First-principles data

We ran DFT (r2SCAN) on GdAu (No. 71) and found that its cell volume is 292.8 Å³, its number of formula units Z is 6 and its volume per atom is 24.40 Å³.
We ran DFT (r2SCAN) on Hf<sub>3</sub>Zr<sub>3</sub>NiSn<sub>2</sub> (No. 189) and found that its cell volume is 190.0 Å³ and its number of formula units Z is 1.
We ran DFT-PBEsol on LaYIr<sub>2</sub>B<sub>2</sub>N<sub>2</sub> (No. 99) and found that its cell volume is 106.6 Å³ and its number of formula units Z is 1.
When lithium trifluoroberyllate (LiBeF<sub>3</sub>) (No. 61) is calculated with r2SCAN0, the cell volume is 730.4 Å³ and the number of atoms in the cell is 80.
We ran DFT (r2SCAN) on K2CP2 (I4/mmm) and found that its cell volume (10 atoms) is 379.0 Å³.
When SnAs<sub>2</sub> (No. 205) is calculated with r2SCAN+rVV10, the cell volume is 286.3 Å³ and the number of atoms in the cell is 12.
We ran r2SCAN+D3(BJ) on hafnium ditelluride (HfTe<sub>2</sub>) (No. 194) and found that its cell volume is 185.6 Å³ and its number of atoms in the cell is 6.
When LiAlSiS<sub>4</sub> (No. 7) is calculated with r2SCAN+rVV10, the cell volume is 291.1 Å³, the number of atoms in the cell is 14 and the volume per atom is 20.79 Å³.
When BaTaSe<sub>3</sub> (No. 194) is calculated with r2SCAN+rVV10, the cell volume is 261.0 Å³ and the number of atoms in the cell is 10.
When TiSb4 (Ibam) is calculated with HSE06+D3(BJ), the cell volume is 456.7 Å³ and the number of atoms in the cell is 20.
We ran r2SCAN+rVV10 on KGa3Te8Cl12 (R32) and found that its cell volume (hexagonal axes) is 2314 Å³ and its number of atoms in the cell is 72.
We ran SevenNet-l3i5 (machine-learned potential) on Fe<sub>5</sub>CuPd<sub>2</sub>N<sub>2</sub> (No. 139) and found that its cell volume is 232.7 Å³, its number of atoms in the cell is 20 and its volume per atom is 11.64 Å³.
We ran DFT (r2SCAN) on Al2Ni3In (R-3m) and found that its cell volume (hexagonal axes) is 250.3 Å³, its number of atoms in the cell is 18 and its volume per atom is 13.90 Å³.
We ran PBE+D3(BJ) on zinc-blende GaP (F-43m) and found that its cell volume (Z = 4) is 164.3 Å³ and its volume per atom is 20.53 Å³.
We ran PBE+D3(BJ) on ZrSn<sub>2</sub>S<sub>3</sub>Se<sub>3</sub> (No. 156) and found that its cell volume is 210.9 Å³ and its number of formula units Z is 1.
When Co4Rh5Be3 (P4/mmm) is calculated with DFT-PBEsol, the cell volume is 132.8 Å³, the number of atoms in the cell is 12 and the volume per atom is 11.07 Å³.
We ran DFT (r2SCAN) on LaSc<sub>3</sub>Si<sub>3</sub> (No. 9) and found that its cell volume (Z = 20) is 2967 Å³.
We ran DFT (r2SCAN) on RhPb<sub>2</sub> (No. 225) and found that its cell volume is 290.3 Å³ and its number of atoms in the cell is 12.
When SrThRu<sub>4</sub> (No. 164) is calculated with DFT-PBE, the cell volume (Z = 2) is 228.7 Å³.
When Ba4Sr7GaSb9 (Iba2) is calculated with r2SCAN+rVV10, the cell volume is 3048 Å³, the number of formula units Z is 4 and the volume per atom is 36.29 Å³.
When Co<sub>2</sub>Pt<sub>3</sub>NiAu<sub>2</sub> (No. 2) is calculated with MACE-MPA-0 (machine-learned potential), the cell volume is 117.3 Å³ and the number of formula units Z is 1.
When Mg<sub>2</sub>CdS<sub>3</sub> (No. 36) is calculated with r2SCAN+rVV10, the cell volume is 557.3 Å³ and the number of formula units Z is 4.
We ran DFT (r2SCAN) on Ce<sub>3</sub>Pr<sub>2</sub>NdN<sub>6</sub> (No. 12) and found that its cell volume (Z = 2) is 403.0 Å³.
When BiSbO3 (P21) is calculated with DFT-PBEsol, the cell volume (Z = 4) is 315.8 Å³.
When CoFe (Cmmm) is calculated with DFT-PBEsol, the cell volume (Z = 2) is 43.51 Å³ and the volume per atom is 10.88 Å³.
We ran PBE+U on BaErNi<sub>2</sub>O<sub>5</sub> (No. 123) and found that its cell volume is 114.3 Å³, its number of formula units Z is 1 and its volume per atom is 12.70 Å³.
We ran GAM on Ca<sub>2</sub>CrN<sub>3</sub> (No. 2) and found that its cell volume is 169.7 Å³ and its number of formula units Z is 2.
We ran PET-OMat-S (machine-learned potential) on Na2MnF6 (P-31m) and found that its cell volume (9 atoms) is 117.9 Å³ and its volume per atom is 13.10 Å³.
We ran DFT-PBEsol on ZrAuCuNi3 (R3m) and found that its cell volume (hexagonal axes, 18 atoms) is 233.3 Å³.
When VCu<sub>2</sub>Zn (No. 123) is calculated with DFT (r2SCAN), the cell volume (32 atoms) is 398.4 Å³.
When mercuric telluride (HgTe) (No. 216) is calculated with DFT (LDA), the cell volume (Z = 4) is 271.5 Å³.
We ran PET-OMAD-S (machine-learned potential) on Sr<sub>3</sub>Ca<sub>3</sub>Au<sub>2</sub>ZnHg (No. 38) and found that its cell volume is 598.2 Å³ and its number of atoms in the cell is 20.